ErCuS2 (Pnma), interstitial erbium, growth conditions giving the lowest defect formation energy; r2SCAN with HSE06 band edges; E_f(q = +3, EF = E_VBM) -0.56 eV; E_f(q = +2, EF = E_VBM) 1.15 eV; E_f(q = +1, EF = E_VBM) 3.23 eV; E_f(q = 0, EF = E_VBM) 5.73 eV